Simulation summary

Q: What does DFT-r2SCAN give for monoclinic Ag2ZnSiTeS3 [Cm]?
A: The cell volume per atom is 22.7 Å³ per atom.

Q: What does DFT-r2SCAN give for tetragonal intermetallic TiTaMg2 [P4/mmm]?
A: The cell volume per atom is 19.1 Å³ per atom.

Q: What does r2SCAN+rVV10 give for Tl3POS3 [P63]?
A: The cell volume per atom is 26.4 Å³ per atom.

Q: What does DFT-PBEsol give for tetragonal cesium calcium phosphide CsCaP [P4/nmm] (-1% (001) biaxial strain)?
A: The cell volume per atom is 33.0 Å³ per atom.

Task: estimate the DFT-r2SCAN result for Zr6RuRh [I4/mmm].
Answer: cell volume per atom 20.2 Å³ per atom

Task: estimate the optB88-vdW result for hexagonal intermetallic SrCuAg [P-6m2].
Answer: cell volume per atom 24.8 Å³ per atom

Q: What does DFT-r2SCAN give for hexagonal lithium titanium nitride LiTi2N [P63/mmc]?
A: The cell volume per atom is 14.5 Å³ per atom.

Task: estimate the DFT-r2SCAN result for tetragonal AlZrSbO6 [P42nm].
Answer: cell volume per atom 11.1 Å³ per atom